Computed values

According to HSE, BaGeS₂ in Pm, #6 has a heat of formation of -1.28 eV/atom.

At the r2SCAN+U level, AgCoF₄ in C2/m, #12 shows a heat of formation of -1.83 eV/atom.

According to r²SCAN, Ta₄N₅ in I4/m, #87 has a heat of formation of -1.27 eV/atom.

At the r²SCAN level, Y₂Fe₅Ni₃B₂ in P6mm, #183 shows a heat of formation of -0.29 eV/atom.

According to HSE, SrAg₂GaGe in Imm2, #44 (remark: doubtful: it includes the strain energy of another functional's geometry) has a heat of formation of -0.31 eV/atom.

According to GGA-PBEsol, In₂Ga₃AlSb₆ in Pmm2, #25 has a heat of formation of -0.09 eV/atom.

At the r²SCAN level, Tb3Cu3Sb4 in I-43d shows a heat of formation of -0.86 eV/atom.

According to r²SCAN, SmScO3 in Pnma has a heat of formation of -3.83 eV/atom.

At the r²SCAN level, Na₅V₂N₅ in C2/m, #12 shows a heat of formation of -0.68 eV/atom.

According to BEEF-vdW, HfZr₂N₃ in P-6m2, #187 has a heat of formation of -1.65 eV/atom.

At the HSE level, L12 titanium trialuminide in Pm-3m, #221 (remark: doubtful: it includes the strain energy of another functional's geometry) shows a heat of formation of -0.41 eV/atom. As measured, TiAl3 (I4/mmm) has a formation enthalpy of -34 kcal/mol, or -0.369 eV/atom.

According to r2SCAN+rVV10, Mn(SCN)₂·4H₂O in P2₁/c, #14 has a heat of formation of -0.70 eV/atom.

At the optPBE-vdW level, CuRh₃ in I4/mmm, #139 shows a heat of formation of 0.03 eV/atom.

According to r²SCAN, germanium disulfide (GeS₂) in Ibam, #72 (remark: doubtful: it relaxed to a cell whose proportions differ from the given one's by over 8%) has a heat of formation of -0.40 eV/atom. As measured, GeS2 (phase not stated) has a formation enthalpy of -125.4 kJ/mol (298 K).

According to r2SCAN+rVV10, C₇H₇N₅S in C2/c, #15 has a heat of formation of 0.04 eV/atom.

At the r²SCAN level, Rb₂Cu₃MgF₁₂ in R-3m, #166 shows a heat of formation of -2.44 eV/atom.

According to PET-OMat-S (machine-learned potential), VPt₄Se₈Te₂ in P3m1, #156 (remark: doubtful: it includes the strain energy of another functional's geometry) has a heat of formation of -0.39 eV/atom.

According to r²SCAN, CsTlPb(CO3)AtF in R3m has a heat of formation of -1.62 eV/atom.

At the r2SCAN+rVV10 level, TlHoTe₂ in R-3m, #166 shows a heat of formation of -1.23 eV/atom.

According to r²SCAN, La₆SbAs₃Se₂ in C2, #5 has a heat of formation of -1.97 eV/atom.

At the r2SCAN+U+rVV10 level, RbMn₂PuBr₈ in P-3, #147 shows a heat of formation of -1.53 eV/atom.

According to r²SCAN, FePt8Al2 in C2/m has a heat of formation of -0.54 eV/atom.

According to PET-OMAD-S (machine-learned potential), Al₄NP₃ in Amm2, #38 has a heat of formation of -0.59 eV/atom.

According to r2SCAN+SOC, W₃NbRh₂ in Fmm2, #42 (remark: doubtful: it includes the strain energy of another functional's geometry) has a heat of formation of 0.10 eV/atom.